We ran PBEsol+DMFT at 600 K on RaVHO2 (P4/mmm) (double counting: following, kelvin: 600) and found that its magnetic ions' share of the states at the poorer edge of the gap by DMFT, taken as 0 if there is no gap or a wide band sets it is 0.0 %.
When Au3CaFe4O12 (Im-3, cubic) (double counting: following, kelvin: 600) is calculated with PBEsol+DMFT at 600 K, the magnetic ions' share of the states at the poorer edge of the gap by DMFT, taken as 0 if there is no gap or a wide band sets it is 0.0 %.
When Be5Fe (F-43m, cubic) (double counting: fixed, kelvin: 600) is calculated with PBEsol+DMFT at 600 K with a fixed double counting, the magnetic ions' share of the states at the poorer edge of the gap by DMFT, taken as 0 if there is no gap or a wide band sets it is 0.0 %.
When LiTe2V (C2/m, monoclinic) (double counting: fixed, kelvin: 600) is calculated with PBEsol+DMFT at 600 K with a fixed double counting, the magnetic ions' share of the states at the poorer edge of the gap by DMFT, taken as 0 if there is no gap or a wide band sets it is 0.0 %.
When hausmannite (trimanganese tetroxide) (double counting: following, kelvin: 600) is calculated with PBEsol+DMFT at 600 K, the magnetic ions' share of the states at the poorer edge of the gap by DMFT, taken as 0 if there is no gap or a wide band sets it is 68 % and the mean lasting moment of the Mn atoms by DMFT is 4.2 μB.
When B2 MnZn (Pm-3m, cubic) (double counting: following, kelvin: 600) is calculated with PBEsol+DMFT at 600 K, the magnetic ions' share of the states at the poorer edge of the gap by DMFT, taken as 0 if there is no gap or a wide band sets it is 0.0 %.
When TiFeCo4Si2 (I41/amd) (double counting: fixed, kelvin: 600) is calculated with PBEsol+DMFT at 600 K with a fixed double counting, the magnetic ions' share of the states at the poorer edge of the gap by DMFT, taken as 0 if there is no gap or a wide band sets it is 0.0 %.
We ran PBEsol+DMFT at 600 K with no U on the anions on MnO4V2 (I41/a, tetragonal) (double counting: following, kelvin: 600) and found that its magnetic ions' share of the states at the poorer edge of the gap by DMFT, taken as 0 if there is no gap or a wide band sets it is 0.0 %.
We ran PBEsol+DMFT at 600 K with a fixed double counting on B6BaNi12 (R-3m, rhombohedral) and found that its magnetic ions' share of the states at the poorer edge of the gap by DMFT, taken as 0 if there is no gap or a wide band sets it is 0.0 %.
We ran PBEsol+DMFT at 600 K with no U on the anions on NiF3 (P312) (double counting: following, kelvin: 600) and found that its magnetic ions' share of the states at the poorer edge of the gap by DMFT, taken as 0 if there is no gap or a wide band sets it is 6 %.
When Cs4NiO2Br3 (P21/m) (double counting: following, kelvin: 600) is calculated with PBEsol+DMFT at 600 K, the magnetic ions' share of the states at the poorer edge of the gap by DMFT, taken as 0 if there is no gap or a wide band sets it is 32 %.
When RuO2 (P42/mnm) is calculated with PBEsol+DMFT at 600 K, the magnetic ions' share of the states at the poorer edge of the gap by DMFT, taken as 0 if there is no gap or a wide band sets it is 0.0 %.